First-principles data

r2SCAN+rVV10 predicts that melt-quenched amorphous germanium-tellurium-sulfur (29 at.% Ge, 7 at.% Te and 64 at.% S) (remark: a learned potential made the glass; its conductivities tend to be high) has a Cahill minimum lattice thermal conductivity at 300 K of 0.32 W/m-K, a Cahill-Pohl lower limit to the thermal conductivity at high T of 0.33 W/m-K, a P-wave velocity VP of 2.62 km s⁻¹ and a transverse acoustic velocity of 1.44 km s⁻¹.